Simulation summary

PBEsol run on Hf20VAg3Sn12 (P-31m) finished: unit cell volume (Z = 1) = 735.5 Å³
MS2 run on rock-salt GaN finished: unit cell volume (8 atoms) = 74.38 Å³
r2SCAN run on Nb2O5 (P64) finished: unit cell volume (Z = 6) = 673.3 Å³
PBE run on EuZnS2 (R-3m) finished: unit cell volume (hexagonal axes, 12 atoms) = 251.1 Å³, volume per atom = 20.93 Å³
r2SCAN run on Y4AlCl5 (C2/m) finished: unit cell volume (Z = 2) = 553.7 Å³, volume per atom = 27.68 Å³
PBEsol run on MoIr3Pt2 (C2/m) finished: unit cell volume = 173.8 Å³, number of atoms in the cell = 12, volume per atom = 14.49 Å³
PET-OMat-S (machine-learned potential) run on Mg3ZnGe2Si2N8 (P1) finished: unit cell volume = 181.8 Å³, number of formula units Z = 1, volume per atom = 11.36 Å³
PBEsol run on cubic ZrO2 finished: unit cell volume = 129.9 Å³, number of atoms in the cell = 12
r2SCAN+U run on FeV2SbO8 (Cmmm) finished: unit cell volume (Z = 2) = 250.3 Å³
HSE06 run on Ca2TaO4F (Pnma) finished: unit cell volume = 472.3 Å³, number of formula units Z = 4
PBE run on BaAl4Si3 (P4/mmm) finished: unit cell volume = 173.2 Å³, number of atoms in the cell = 8
PBE0 run on scheelite HfGeO4 finished: unit cell volume (Z = 4) = 247.4 Å³, volume per atom = 10.31 Å³